First-principles data

At the DFT (PBEsol) level, hexagonal NaNbS2 (P63/mmc) shows an entropy at 298.15 K of 96.48 J/(mol K). Measurements on Al4C3 (R-3m) at ambient pressure find a standard entropy of 89 J/(mol K) (298 K). At the PET-OMAD-S (machine-learned potential) level, rhombohedral tetraaluminium tricarbide (Al4C3) (5 GPa) shows an entropy at 298.15 K of 87.92 J/(mol K). At the DFT (PBEsol) level, trigonal ordered Cd0.5Mg0.5Se (P3m1) shows an entropy at 298.15 K of 76.86 J/(mol K). According to DFT (PBEsol), rhombohedral sodium yttrium sulfide (NaYS2) (R-3m) (1 GPa) has an entropy at 298.15 K of 118.44 J/(mol K). At the PET-OMAD-S (machine-learned potential) level, rhombohedral ordered In0.5Ga0.5N (R-3m) shows an entropy at 298.15 K of 45.62 J/(mol K). At the DFT (PBEsol) level, 2H-LiNbS2 shows an entropy at 298.15 K of 83.92 J/(mol K). According to DFT (PBEsol), PtCd (P4/mmm) has an entropy at 298.15 K of 83.48 J/(mol K). In the lab, TlCl (Pm-3m) shows a standard entropy of 111.3 J/(mol K) (298 K). At the DFT (PBEsol) level, B1 thallium monochloride (TlCl) shows an entropy at 298.15 K of 111.88 J/(mol K).